Simulation summary

## orthorhombic Rh$_2$Si (Pnma)
r2SCAN meta-GGA results
unit cell volume: 157.6 Å³
number of atoms in the cell: 12

## rhombohedral AgCN (R3m)
rVV10 results
unit cell volume (hexagonal axes): 161.6 Å³
number of formula units Z: 3
volume per atom: 17.96 Å³

## HfSnTe2Se2 (C2)
PET-OMat-S (machine-learned potential) results
unit cell volume (Z = 2): 454.1 Å³

## rhombohedral Ru$_3$MoSi$_4$ (R3)
r2SCAN meta-GGA results
unit-cell volume (hexagonal axes, 24 atoms): 319.2 Å³
volume per atom: 13.30 Å³

## tetragonal Ta$_4$Sn$_4$TeSe$_3$ (I4mm)
r²SCAN+rVV10+SOC results
volume of the conventional unit cell: 556.2 Å³
number of atoms in the cell: 24
volume per atom: 23.18 Å³

## cubic Pd$_3$Eu (Pm$\bar{3}$m)
r2SCAN meta-GGA results
conventional cell volume: 71.64 Å³
number of formula units Z: 1

## skutterudite Ge$_3$Ir$_2$S$_3$
r²SCAN+rVV10 results
cell volume V (hexagonal axes): 1721 Å³
number of atoms in the cell: 96

## tetragonal Al$_6$Cu$_2$Rh$_3$Pt (I4mm)
r²SCAN+SOC results
unit cell volume (Z = 2): 319.3 Å³

## clinopyroxene MgGeO$_3$
r²SCAN+rVV10 results
unit cell volume (40 atoms): 430.4 Å³

## trigonal SnHfS$_4$ (P$\bar{3}$m1)
r²SCAN+D3(BJ) results
unit cell volume (6 atoms): 135.4 Å³
volume per atom: 22.57 Å³

## orthorhombic ScZrLa$_2$Ge$_2$ (Immm)
PET-OMat-S (machine-learned potential) results
unit cell volume: 309.7 Å³
number of atoms in the cell: 12
volume per atom: 25.81 Å³

## ZrAu (Pm-3m)
DFT (PBE) results
conventional cell volume: 40.36 Å³
number of atoms in the cell: 2
volume per atom: 20.18 Å³

## trigonal Al$_3$NiRuIr (P3m1)
vdW-DF-cx results
conventional cell volume: 77.96 Å³
number of atoms in the cell: 6
volume per atom: 12.99 Å³

## CaCo3Ge2 (P6/mmm)
r2SCAN meta-GGA results
conventional cell volume: 88.50 Å³
number of atoms in the cell: 6
volume per atom: 14.75 Å³

## hexagonal Fe$_3$Mg$_8$Cu$_9$Sb$_4$O$_{27}$ (P$\bar{6}$2m)
r²SCAN+U results
unit-cell volume (51 atoms): 603.3 Å³

## monoclinic GeSi$_2$N$_4$ (P2$_1$/m)
PET-OMAD-S (machine-learned potential) results
volume of the unit cell (14 atoms): 155.2 Å³